DFT results

Cs10O3Br4 [I4/mmm]
functional: r²SCAN+rVV10
energy above the hull (EAH): 62 meV/atom
cohesive energy (E_coh): 2.88 eV per atom
calculated density: 4.30 g/cm^3

Cr2NdCsO8 [P2/c, #13]
functional: r2SCAN
remark: 4f levels left out
energy above the hull (EAH): 0.0 meV/atom
calculated density: 4.19 g/cm^3

CaP2N4 [Cc, #9]
functional: r2SCAN
energy above the hull (EAH): 77 meV/atom
cohesive energy (E_coh): 4.97 eV per atom
calculated density: 3.22 g/cm^3

Sr4Li2Si4ON8 [P4/mnc, #128]
functional: r2SCAN
energy above the hull (EAH): 0.0 meV/atom
cohesive energy (E_coh): 5.21 eV per atom
calculated density: 4.15 g/cm^3

Bi2Au2RbCs3 [Pm, #6]
functional: r²SCAN+rVV10
energy above the hull (EAH): 0.0 meV/atom
cohesive energy (E_coh): 2.51 eV per atom
calculated density: 6.48 g/cm^3
E_form (SOC): -0.501 eV per atom

NbLa2RbO6 [C2/m, #12]
functional: r2SCAN
energy above the hull (EAH): 0.0 meV/atom
cohesive energy (E_coh): 6.48 eV per atom
calculated density: 5.66 g/cm^3

Sr4N2BrCl [P2/m, #10]
functional: r2SCAN
energy above the hull (EAH): 4 meV/atom
cohesive energy (E_coh): 4.02 eV per atom
calculated density: 4.31 g/cm^3

RhNaF5 [C2/c, #15]
functional: r2SCAN
energy above the hull (EAH): 1 meV/atom
cohesive energy (E_coh): 3.68 eV per atom
calculated density: 3.64 g/cm^3

SrBiGaO4 [Cmcm]
functional: r2SCAN
energy above the hull (EAH): 106 meV/atom
cohesive energy (E_coh): 4.67 eV per atom
calculated density: 6.41 g/cm^3
E_form (SOC): -1.993 eV per atom

WAm6O12 [R-3, #148]
functional: r2SCAN
energy above the hull (EAH): 0.0 meV/atom
cohesive energy (E_coh): 6.06 eV per atom
calculated density: 10.9 g/cm^3
E_form (SOC): -3.172 eV per atom

MgCa2Rb3Cl9 [P-3m1, #164]
functional: r²SCAN+rVV10
energy above the hull (EAH): 12 meV/atom
cohesive energy (E_coh): 3.89 eV per atom
calculated density: 2.67 g/cm^3

VCaKO4 [Cmcm, #63]
functional: r2SCAN
energy above the hull (EAH): 0.0 meV/atom
cohesive energy (E_coh): 5.56 eV per atom
calculated density: 3.05 g/cm^3

Al2ZnS4 [I-42m, #121]
functional: r2SCAN
energy above the hull (EAH): 15 meV/atom
cohesive energy (E_coh): 4.11 eV per atom
calculated density: 2.84 g/cm^3
observed: Al2ZnS4 (β', P63mc): density 2.63 g/cm³ (298 K)

C14H12ClNO3S [P-1, #2]
functional: r²SCAN+rVV10
energy above the hull (EAH): 258 meV/atom
cohesive energy (E_coh): 5.00 eV per atom
calculated density: 1.58 g/cm^3

C34H35N3O2 [P1, #1]
functional: r²SCAN+rVV10
energy above the hull (EAH): 165 meV/atom
cohesive energy (E_coh): 5.00 eV per atom
calculated density: 1.32 g/cm^3

BrF3 [Cmc21, #36]
functional: r²SCAN+rVV10
energy above the hull (EAH): 0.0 meV/atom
cohesive energy (E_coh): 1.99 eV per atom
calculated density: 3.81 g/cm^3